Calculated properties

Crystal & Symmetry & Functional & Result \\
\hline
PuReB2 & Pnma & DFT-r2SCAN & nearest-neighbour B–B distance 1.81 angstrom; nearest-neighbour bond length d(Re–B) 2.28 angstrom; nearest-neighbour bond length d(Pu–B) 2.65 angstrom \\
cubic YAu$_{2}$Cd & No. 225 & DFT-r2SCAN & nearest-neighbour bond length d(Au–Cd) 3.00 angstrom; nearest-neighbour bond length d(Y–Au) 3.00 angstrom \\
cubic Nb$_{6}$IrAl & No. 200 & DFT-r2SCAN & nearest-neighbour Nb–Nb distance 2.54 angstrom; nearest-neighbour bond length d(Nb–Ir) 2.88 angstrom; nearest-neighbour bond length d(Nb–Al) 2.89 angstrom \\
monoclinic Pb$_{2}$Cu(AsO$_{4}$)$_{2}$ & No. 12 & DFT-r2SCAN & nearest-neighbour bond length d(As–O) 1.68 angstrom; nearest-neighbour bond length d(Cu–O) 1.92 angstrom; nearest-neighbour bond length d(Pb–O) 2.40 angstrom \\
monoclinic Ca$_{2}$MgPt$_{2}$Sn$_{3}$ & No. 8 & DFT-r2SCAN & nearest-neighbour bond length d(Mg–Pt) 2.72 angstrom; nearest-neighbour bond length d(Pt–Sn) 2.74 angstrom; nearest-neighbour bond length d(Ca–Pt) 3.00 angstrom \\
C4H2KN5O6 & P21/c & r2SCAN+rVV10 & nearest-neighbour bond length d(N–H) 1.03 angstrom; nearest-neighbour bond length d(C–H) 1.08 angstrom; nearest-neighbour bond length d(O–N) 1.23 angstrom; nearest-neighbour N–N distance 1.32 angstrom; nearest-neighbour bond length d(C–N) 1.33 angstrom; nearest-neighbour C–C distance 1.39 angstrom \\
PdTe2 & Cmce & r2SCAN+rVV10 & nearest-neighbour bond length d(Pd–Te) 2.67 angstrom \\
trigonal NaBa$_{3}$Tc$_{2}$O$_{9}$ & No. 164 & DFT-r2SCAN & nearest-neighbour bond length d(Tc–O) 1.85 angstrom; nearest-neighbour bond length d(Na–O) 2.25 angstrom; nearest-neighbour bond length d(Ba–O) 2.85 angstrom \\
tetragonal Sc$_{5}$Ru$_{4}$Al & No. 123 & DFT-r2SCAN & nearest-neighbour bond length d(Sc–Ru) 2.69 angstrom; nearest-neighbour bond length d(Sc–Al) 2.96 angstrom \\
orthorhombic Ba$_{4}$Fe$_{3}$S$_{6}$F$_{4}$ & No. 62 & DFT-r2SCAN & nearest-neighbour bond length d(Fe–S) 2.22 angstrom; nearest-neighbour bond length d(Ba–F) 2.63 angstrom \\
hexagonal Co₆TbGe₆ & P6/mmm & DFT-r2SCAN & nearest-neighbour Ge–Ge distance 2.40 angstrom; nearest-neighbour bond length d(Co–Ge) 2.43 angstrom; nearest-neighbour bond length d(Tb–Ge) 2.69 angstrom \\
hexagonal CaPt$_{2}$Au$_{3}$ & No. 191 & DFT-r2SCAN & nearest-neighbour Au–Au distance 2.74 angstrom; nearest-neighbour bond length d(Pt–Au) 2.76 angstrom; nearest-neighbour bond length d(Ca–Pt) 3.16 angstrom \\